Computed values

film of rhombohedral NaTmS₂(0001) on cubic CaF₂(111) by r2SCAN+rVV10 => ideal work of separation 0.46 J m-2, minimum distance across the interface d_min 2.38 Å, interfacial dipole shift -0.98 eV
Li₂FeV(P₂O₇)₂ [P1] by r2SCAN+U => Bader volume averaged over Li sites 3.5 Å³, Bader volume averaged over Fe sites 7.5 Å³, Bader volume averaged over V sites 8.0 Å³, Bader volume averaged over P sites 2.8 Å³, Bader volume averaged over O sites 15.9 Å³
EuMn4Al8 [I4/mmm] by r²SCAN => logarithmic volume derivative of the magnetic moment 0.82, bulk modulus of elasticity 87.2 GPa
C₆H₄Cl₂CuN₂S [P2₁/m] by r2SCAN+rVV10 => exfoliation energy 17.6 meV/Å^2, E_exfol/atom 25 meV per atom, monolayer E_vac − E_VBM 5.29 eV, depth of the monolayer conduction band minimum below the vacuum level 4.05 eV
BaBi₂Se₄ (barium bismuth selenide) [Cmcm], p-type carriers by r2SCAN + spin-orbit coupling (remark: The undoped crystal's own electrons and holes change the coefficient by 10 μV/K or more up to 10¹⁹ per cm³ at 600 K and up to 10²⁰ at 900 K, and the second set's often at heavier doping and lower temperature too. Those values, of which some even have their sign reversed, hang on the gap, and on giving electrons and holes the same relaxation time. r2SCAN usually makes a gap too narrow. HSE06 gives these bands a gap of 0.38 eV) => thermopower S with 1e+18 carriers/cm³ at 600 K -106 μV K⁻¹, thermopower S with 1e+19 carriers/cm³ at 600 K 286 μV K⁻¹, thermopower S with 1e+20 carriers/cm³ at 600 K 294 μV K⁻¹, thermopower S with 1e+21 carriers/cm³ at 600 K 119 μV K⁻¹
RbCrSnSe₄ (rubidium chromium tin selenide) [P1], P1 ordering, 56% unlike pairs by r²SCAN => density 4.587 g/cm3, average nearest-neighbor distance ⟨dNN⟩ 2.712 Å, cell parameter a 7.622 Å, b-axis lattice constant 9.359 Å, cell length c 10.05 Å
C₆H₄N₂S₃ [Cc] by r2SCAN+rVV10 => energy above hull (E_hull) 288 meV per atom, cohesive energy 4.83 eV/atom, density 1.76 g/cm3
beta-Ga2O3 [C2/m], C on O's site next to Sn on Ga's site by PBE0 => binding energy ((C(O)–Sn(Ga))• formed from C(O)× + Sn(Ga)•, positive means attraction) 0.25 eV, binding energy ((C(O)–Sn(Ga))′ formed from C(O)′′ + Sn(Ga)•, positive means attraction) 1.55 eV
Hg₃ZnSeTe₃ [Pmm2], biaxial ε∥ = +1.6%, (001) plane by PET-OMAD-S (machine-learned potential) => strain energy 1.874 meV per atom, ⟨σ∥⟩ (tension positive) 0.592 GPa
Rh4Ir5 [I4/mmm] by r²SCAN => product of resistivity and electron mean free path along the least favourable axis 5.04 ×10⁻¹⁶ Ω m²
ZrZn₂Ge (zirconium zinc germanide) [P4/mmm] by r²SCAN => ab-plane electron-phonon resistivity at 300 K 10.15 micro-ohm cm, c-axis resistivity due to electron-phonon scattering at 300 K 11.68 micro-ohm cm, EPC constant λ 0.310, electron mean free path at 300 K 12.85 nm
TbIrIn intermetallic [P6̄2m] by r²SCAN => density of states at the Fermi energy including spin-orbit interaction 0.62 per eV per atom